C12H8CoN8 (P-1) | r²SCAN+rVV10 | formation energy: 0.1 eV/atom